Compound	Symmetry	System	Method	Remark	Formation enthalpy [eV/atom]
NdPt₄In	C222₁	without spin polarization	r2SCAN meta-GGA	-	-0.88
filled skutterudite PrFe₄P₁₂	-	-	rev-vdW-DF2	-	-0.67
LaNiSnGe₂	I4mm	-	r2SCAN meta-GGA	doubtful: it includes the strain energy of another functional's geometry	-0.56
TiRu₃C₂N₂	I4/mmm	-	r2SCAN-L	doubtful: it includes the strain energy of another functional's geometry	0.16
La₃CoSn	P1̄	-	r2SCAN meta-GGA	-	-0.42
Pm₆ZnSi₂S₁₄	P3	-	r2SCAN meta-GGA	-	-1.88
Co₀.₂₅Ga₁.₇₅O₃	C2/m	random solid solution	r2SCAN meta-GGA	-	-1.96
FrCuPaS₃	Cmcm	-	r2SCAN+rVV10	-	-1.52